Calculated properties

Task: estimate the r2SCAN result for CaZrFe4Si4 in P4/mmm.
Answer: interband ε2 at 3 eV 11 and interband ε2 at 5 eV 8.7

Q: What does r2SCAN give for ZrNb4Mo5 in P4/mmm?
A: The interband ε2 at 3 eV is 21 and the interband ε2 at 5 eV is 19.

Task: estimate the r2SCAN result for tetragonal IrMg₃Y₄ in P4/mmm.
Answer: interband ε2 at 3 eV 10 and interband ε2 at 5 eV 6.5

Q: What does r2SCAN give for orthorhombic Al₂InY₆ in Immm?
A: The interband ε2 at 3 eV is 9.2 and the interband ε2 at 5 eV is 5.8.

Q: What does r2SCAN give for Ti2NiPdCu2In2 in P-4m2?
A: The interband ε2 at 0.5 eV is 27, the interband ε2 at 0.75 eV is 33, the interband ε2 at 1 eV is 41, the interband ε2 at 1.25 eV is 31, the interband ε2 at 1.5 eV is 19 and the interband ε2 at 2 eV is 13.

Q: What does r2SCAN give for tetragonal HPSrTc in P4/nmm?
A: The interband ε2 at 3 eV is 7.1 and the interband ε2 at 5 eV is 5.2.

Task: estimate the r2SCAN result for hexagonal Rh₂Sn₃ in P6₃/mmc.
Answer: interband ε2 at 3 eV 15 and interband ε2 at 5 eV 9.3

Task: estimate the r2SCAN result for monoclinic N₄ScTi₂Zr in P2/m.
Answer: interband ε2 at 0.5 eV 56, interband ε2 at 0.75 eV 26, interband ε2 at 1 eV 10, interband ε2 at 1.25 eV 5.3, interband ε2 at 1.5 eV 3.4 and interband ε2 at 2 eV 2.3

Task: estimate the r2SCAN result for LaPd2AlSn in P4/nmm.
Answer: interband ε2 at 0.5 eV 62, interband ε2 at 0.75 eV 57, interband ε2 at 1 eV 37, interband ε2 at 1.25 eV 29, interband ε2 at 1.5 eV 25 and interband ε2 at 2 eV 12

Q: What does r2SCAN give for orthorhombic AlNiSiY₂ in Imm2?
A: The interband ε2 at 3 eV is 12 and the interband ε2 at 5 eV is 7.5.

Q: What does r2SCAN give for hexagonal Bi₃Rh₆SiSr in P-6m2?
A: The interband ε2 at 0.5 eV is 63, the interband ε2 at 0.75 eV is 36, the interband ε2 at 1 eV is 31, the interband ε2 at 1.25 eV is 33, the interband ε2 at 1.5 eV is 28 and the interband ε2 at 2 eV is 23.

Q: What does r2SCAN+rVV10 give for rhombohedral BiLa₂S in R-3m?
A: The interband ε2 at 3 eV is 9.1 and the interband ε2 at 5 eV is 7.3.

Task: estimate the r2SCAN result for orthorhombic AlScZn in Immm.
Answer: interband ε2 at 0.5 eV 28, interband ε2 at 0.75 eV 21, interband ε2 at 1 eV 21, interband ε2 at 1.25 eV 23, interband ε2 at 1.5 eV 21 and interband ε2 at 2 eV 13

Task: estimate the r2SCAN+rVV10 result for tetragonal Bi₅Ca₃ in I-4m2.
Answer: interband ε2 at 0.5 eV 70, interband ε2 at 0.75 eV 57, interband ε2 at 1 eV 60, interband ε2 at 1.25 eV 45, interband ε2 at 1.5 eV 46 and interband ε2 at 2 eV 25

Q: What does r2SCAN give for tetragonal CaCoP₂Ru in I-4m2?
A: The interband ε2 at 3 eV is 8.1 and the interband ε2 at 5 eV is 7.6.

Task: estimate the r2SCAN result for orthorhombic B₂Ni₅Zn in Immm.
Answer: interband ε2 at 3 eV 12 and interband ε2 at 5 eV 8.3

Q: What does r2SCAN give for tetragonal BaC₂Mn₂ in I4/mmm?
A: The interband ε2 at 0.5 eV is 17, the interband ε2 at 0.75 eV is 8.5, the interband ε2 at 1 eV is 9.7, the interband ε2 at 1.25 eV is 8.8, the interband ε2 at 1.5 eV is 14 and the interband ε2 at 2 eV is 13.

Task: estimate the r2SCAN result for rhombohedral Ba₂LaRh in R3m.
Answer: interband ε2 at 0.5 eV 48, interband ε2 at 0.75 eV 32, interband ε2 at 1 eV 22, interband ε2 at 1.25 eV 18, interband ε2 at 1.5 eV 15 and interband ε2 at 2 eV 12

Q: What does r2SCAN give for rhombohedral Au₄MgSc₂Zn in R-3m?
A: The interband ε2 at 3 eV is 8.9 and the interband ε2 at 5 eV is 8.2.

Task: estimate the r2SCAN result for La2Ir5P2 in P4/mmm.
Answer: interband ε2 at 0.5 eV 12, interband ε2 at 0.75 eV 30, interband ε2 at 1 eV 60, interband ε2 at 1.25 eV 43, interband ε2 at 1.5 eV 31 and interband ε2 at 2 eV 24

Task: estimate the r2SCAN result for TiAgIn2 in P4/mmm.
Answer: interband ε2 at 0.5 eV 58, interband ε2 at 0.75 eV 41, interband ε2 at 1 eV 20, interband ε2 at 1.25 eV 20, interband ε2 at 1.5 eV 24 and interband ε2 at 2 eV 21

Task: estimate the r2SCAN result for tetragonal SSnY in P4/nmm.
Answer: interband ε2 at 0.5 eV 3.9, interband ε2 at 0.75 eV 2.0, interband ε2 at 1 eV 1.5, interband ε2 at 1.25 eV 2.9, interband ε2 at 1.5 eV 8.0 and interband ε2 at 2 eV 4.0

Task: estimate the r2SCAN result for hexagonal Fe₃RuZr₂ in P6₃/mmc.
Answer: interband ε2 at 0.5 eV 70, interband ε2 at 0.75 eV 56, interband ε2 at 1 eV 44, interband ε2 at 1.25 eV 35, interband ε2 at 1.5 eV 35 and interband ε2 at 2 eV 30

Task: estimate the r2SCAN+rVV10 result for rhombohedral PdRhTe₆ in R-3.
Answer: interband ε2 at 3 eV 14 and interband ε2 at 5 eV 3.6

Q: What does r2SCAN give for tetragonal Ge₄MoW in P4/mmm?
A: The interband ε2 at 3 eV is 42 and the interband ε2 at 5 eV is 14.

Task: estimate the r2SCAN result for monoclinic In₂LaNi₂ in C2/m.
Answer: interband ε2 at 3 eV 12 and interband ε2 at 5 eV 7.8

Task: estimate the r2SCAN result for cubic Ga₄Ni₈Sc₃ in Fm-3m.
Answer: interband ε2 at 0.5 eV 101, interband ε2 at 0.75 eV 51, interband ε2 at 1 eV 37, interband ε2 at 1.25 eV 30, interband ε2 at 1.5 eV 25 and interband ε2 at 2 eV 16

Task: estimate the r2SCAN result for orthorhombic B₆Nb₂Ti₃ in Cmmm.
Answer: interband ε2 at 0.5 eV 43, interband ε2 at 0.75 eV 21, interband ε2 at 1 eV 22, interband ε2 at 1.25 eV 24, interband ε2 at 1.5 eV 20 and interband ε2 at 2 eV 18

Q: What does r2SCAN give for tetragonal GaNb₂ in P4₂/mnm?
A: The interband ε2 at 3 eV is 19 and the interband ε2 at 5 eV is 12.

Q: What does r2SCAN give for tetragonal In₂ScTi in P4/mmm?
A: The interband ε2 at 0.5 eV is 24, the interband ε2 at 0.75 eV is 22, the interband ε2 at 1 eV is 21, the interband ε2 at 1.25 eV is 21, the interband ε2 at 1.5 eV is 24 and the interband ε2 at 2 eV is 15.

Task: estimate the r2SCAN result for cubic IrMgNiTi in F-43m.
Answer: interband ε2 at 3 eV 17 and interband ε2 at 5 eV 8.6

Task: estimate the r2SCAN result for tetragonal Ag₄Al₃GaLa₂ in P-4m2.
Answer: interband ε2 at 0.5 eV 68, interband ε2 at 0.75 eV 40, interband ε2 at 1 eV 24, interband ε2 at 1.25 eV 21, interband ε2 at 1.5 eV 18 and interband ε2 at 2 eV 14